formula & symmetry & functional & remark & result \\
\hline
tetragonal BaMnIrAs₂ & I4̄m2 & PBEsol & not the ground state & net magnetic moment 2.44 μB per formula unit \\
orthorhombic Zr₃Fe & Pnma & PBEsol & - & magnetic moment per formula unit 0.00 μB \\
orthorhombic MnPt₂Al & Cmmm & PBEsol & not the ground state & net magnetic moment 4.1 μB per formula unit \\
Au3Ga5Al & P3m1 & r²SCAN & - & total spin moment per formula unit 0.00 μB \\
trigonal BaV₂CoO₈ & P3̄ & LDA & - & net moment per formula unit 1.00 μB \\
Fe2SnPb & Imm2 & AM05 & another spin order may be lower & total magnetic moment 4.36 μB/formula unit \\
cubic WCo₁₂ & Im3̄ & r²SCAN & another spin order may be lower & total magnetic moment 19.67 μB/formula unit \\
cubic CuMn₄AlSe₈ & F4̄3m & LDA & - & magnetic moment 15.11 μB per formula unit \\
orthorhombic Sr₂InBSe₅ & Pmc2₁ & r²SCAN & - & total magnetic moment per formula unit 0.00 μB \\
hexagonal Mn₅Sb₄ & P6̄m2 & r²SCAN & - & magnetic moment per formula unit 18.20 μB \\
rhombohedral Na₂Mn₂Cl₃F₃ & R32 & r²SCAN & - & net moment 0.00 μB/formula unit \\
monoclinic ScNbO₄ & P2₁ & HSE06 & - & total magnetic moment 0.00 μB per formula unit \\
tetragonal Cs₂HgO₂ & I4/mmm & HSE06 & - & magnetic moment per formula unit 0.00 μB \\
RbCrTiO4 & P21/m & r²SCAN & - & total magnetic moment 0.00 μB per formula unit \\
GdAgGe & P-62m & r²SCAN & other calculations of this phase find no net moment & total spin moment 7.06 μB/formula unit \\
NaVO3 & Cm & r²SCAN & - & total magnetic moment 0.00 μB/formula unit \\
orthorhombic TlI & Cmcm & r²SCAN+rVV10 & - & total magnetic moment per formula unit 0.00 μB \\
orthorhombic Mn₃Co₂Te & Cmcm & r²SCAN & - & magnetic moment 0.00 μB per formula unit \\
hexagonal CuS & - & vdW-DF2 & - & net magnetic moment 0.00 μB/formula unit \\
NaCaTi2W2Co4GeAs5 & Pm & r²SCAN & - & magnetic moment 0.00 μB/formula unit \\
trigonal Pu₂O₂S & P3̄m1 & optB88-vdW+U & other calculations of this phase find no net moment & total magnetic moment 10.0 μB per formula unit \\
CaThF6 & P-6m2 & PBE0 & - & total magnetic moment 0.00 μB per formula unit \\
rhombohedral NiZrO₃ & R3̄ & PBEsol+SOC & other calculations of this phase find no net moment & total magnetic moment per formula unit 2.00 μB \\
Ba2HgAs2 & Ibam & r²SCAN+rVV10 & - & net magnetic moment 0.00 μB/formula unit \\